We ran rSCAN on CoNb (Pm-3m, #221) and found that its magnetic moment per formula unit is 0.00 μB. When HfV6Rh (P4/nmm) is calculated with r²SCAN, the net moment per formula unit is 0.00 μB. We ran HLE17 on Ti3VO8 (C222) and found that its total spin moment per formula unit is 1.00 μB. We ran r2SCAN+rVV10 on AlGeNaSe4 (I-4, #82) and found that its magnetic moment is 0.00 μB per formula unit. We ran r2SCAN+rVV10 on CaSn(CO3)2 (P21/c) and found that its total spin moment per formula unit is 0.00 μB. When Co3NPt (Cmcm, #63) is calculated with r²SCAN, the net moment is 0.00 μB/formula unit. We ran HSE on Fe3Mn2O24Sr4Y4Zr3 (Cc, #9) and found that its magnetic moment per formula unit is 0.00 μB. When Cu2GaIn3 (P-4m2, #115) is calculated with r²SCAN, the net magnetic moment is 0.00 μB per formula unit. When ZrMnSi2 (Immm) is calculated with GGA-PBEsol, the net magnetic moment is 0.00 μB per formula unit. We ran r²SCAN on Al3GeMn (Pmm2, #25) and found that its magnetic moment per formula unit is 0.01 μB. When Cu2NiV2O8 (C2/m) is calculated with r2SCAN+U, the magnetic moment per formula unit is 0.00 μB. We ran r²SCAN on Sr2ScO3 (Immm) and found that its magnetic moment is 0.00 μB per formula unit. We ran r2SCAN+U on SrLaNiTaO6 (Pc) and found that its net moment is 0.00 μB per formula unit. We ran r²SCAN on Al3C2N (P63/mmc, #194) and found that its magnetic moment is 0.00 μB per formula unit. We ran r²SCAN on B2NaO6P (P43, #78) and found that its magnetic moment is 0.00 μB/formula unit. When MoS8TaVZr (Pmm2, #25) is calculated with r²SCAN (remark: another spin order may be lower), the total magnetic moment is 1.04 μB per formula unit. We ran r2SCAN+SOC on F6NaRh (R-3, #148) (remark: other calculations of this phase find no net moment) and found that its net moment per formula unit is 1.98 μB. When Ca2IrO6Ru (C2/m, #12) is calculated with WC (remark: other calculations of this phase find no net moment), the total magnetic moment per formula unit is 1.62 μB. When La2O2Se (P-3m1, #164) is calculated with r2SCAN+rVV10, the total spin moment is 0.00 μB/formula unit. When Ti2NS2 (R-3m) is calculated with r²SCAN, the total magnetic moment is 0.00 μB per formula unit. When F6KSb (R-3, #148) is calculated with r2SCAN+rVV10, the net moment is 0.00 μB per formula unit. When Co2NiPt5 (I4/mmm, #139) is calculated with GGA-PBEsol (remark: another spin order may be lower), the net magnetic moment per formula unit is 6.29 μB. When AgMoSi2 (P21, #4) is calculated with r²SCAN, the magnetic moment is 0.00 μB/formula unit. We ran r2SCAN+rVV10 on Cl5Cs2ISn (I4mm, #107) and found that its total spin moment per formula unit is 0.00 μB. When ZrS (P4/nmm) is calculated with r²SCAN, the total magnetic moment is 0.00 μB per formula unit. When ThSi2-type YSi2 (I41/amd) is calculated with r2SCAN+rVV10, the magnetic moment is 0.00 μB per formula unit. When VMn3P4O16 (Pm) is calculated with PBE+U, the total spin moment is 13.99 μB/formula unit. We ran r²SCAN on H2MgO4Pt (P63/m, #176) and found that its net moment is 0.00 μB/formula unit. When Dy3GaO6 (Cmc21) is calculated with HSE (remark: 4f moments left out), the net magnetic moment is 0.00 μB/formula unit. We ran HSEsol on orthorhombic C3Cr7 and found that its net magnetic moment is 3.99 μB/formula unit. We ran r²SCAN on Ho2NiSi (Amm2, #38) (remark: 4f moments left out) and found that its total magnetic moment is 0.00 μB/formula unit. When Tc9Al8Ge10 (I4mm) is calculated with GGA-PBEsol, the net moment is 0.00 μB/formula unit.